Simulation summary

Compound & Symmetry & System & Method & Result \\
\hline
Co$_{12}$Sc$_{2}$P$_{7}$ & #174 & neutral Sc vacancy defect (18-fold site), 42-atom cell & PBEsol+DMFT & largest lasting moment of a d shell in the paramagnet 0.282 μB; largest instantaneous moment of a d shell 1.423 μB \\
Fe1.25V3.75SiB2 & I4/mcm & random alloy & DFT (r2SCAN) & volume 10.8 Å³ per atom \\
HfPd$_{3}$ & #221 & - & DFT-PBEsol & bulk modulus 207 GPa \\
Ce$_{3}$SbSe$_{2}$ & #164 & - & r²SCAN+rVV10 & sizes of spin moments (with spin-orbit coupling, Ce) 1.07 μB; net spin moment (with spin-orbit coupling) 3.57 μB per formula unit \\
K4HgP2 & R-3m & - & r²SCAN+rVV10 & rms displacement at 298 K (K, c) 0.191 Å; rms displacement at 298 K (K, perpendicular to c) 0.160 Å; rms displacement at 298 K (Hg, c) 0.128 Å; rms displacement at 298 K (Hg, perpendicular to c) 0.146 Å; rms displacement at 298 K (P, c) 0.129 Å; rms displacement at 298 K (P, perpendicular to c) 0.151 Å \\
Zr2Ni3 & Fdd2 & - & DFT (r2SCAN) & absorption of a small sphere in water (400 to 700 nm) 12 μm²/μm³; absorption of a small sphere in water (700 to 1350 nm) 4.2 μm²/μm³ \\
Sn$_{7}$YLa$_{2}$ & #65 & - & DFT (r2SCAN) & states at the Fermi level per eV per atom of its element (La 5d) 0.48; states at the Fermi level per eV per atom of its element (La 4f) 0.063; states at the Fermi level per eV per atom of its element (Y 4d) 0.46; states at the Fermi level per eV per atom of its element (Sn 5s) 0.036; states at the Fermi level per eV per atom of its element (Sn 5p) 0.28 \\
Ba$_{2}$BN$_{2}$F & #62 & N antisite on the F site, in the growth that favours it most & r²SCAN with HSE06 band edges & formation energy with Fermi level at valence band top (charge 0) 3.28 eV; formation energy with Fermi level at valence band top (charge -1) 4.34 eV; formation energy with Fermi level at valence band top (charge -2) 6.56 eV \\
MnAgO$_{2}$ & #12 & - & r²SCAN+U and HSE06 & strongest infrared line 493 cm-1; strongest infrared line's intensity 1248 km/mol; total infrared intensity 2300 km/mol; highest polar longitudinal frequency 703 cm-1 \\
SrV$_{2}$O$_{9}$P$_{2}$ & #62 & (1 0 0)-oriented surface, Sr termination above O, a half-occupied layer of O and P & r²SCAN+U & empty surface states below conduction bottom 0.56 eV; tensile surface stress averaged over directions 1.3 N/m \\
ZnS$_{2}$O$_{7}$ & #2 & - & DFT (r2SCAN) & mean Bader charge (Zn) 1.54 e; mean Bader charge (S) 4.02 e; mean Bader charge (O) -1.37 e \\
ZnCu$_{8}$La$_{3}$ & #156 & - & DFT (r2SCAN) & unscreened plasma energy of free electrons 2.86 eV; least unscreened plasma energy over polarisations 2.08 eV; lowest plasmon 12.11 eV; plasmonic quality −ε1/ε2 at 633 nm 0.41; sunlight absorbed by an opaque piece 36 %; daylight through a 10 nm film 24 % \\